Computed values

| Compound | Symmetry | Theory | Remark | Result | lab value |
|---|---|---|---|---|---|
| NdTiNbO6 (neodymium titanium niobium oxide) | Pna21 | HSE06 hybrid DFT | 4f levels left out | calculated bandgap 4.57 eV | - |
| Mg2SiO4 | Fd-3m | HSE06 hybrid DFT | - | formation energy per atom -2.87 eV/atom | formation enthalpy = -2133 kJ/mol (γ, 298 K) |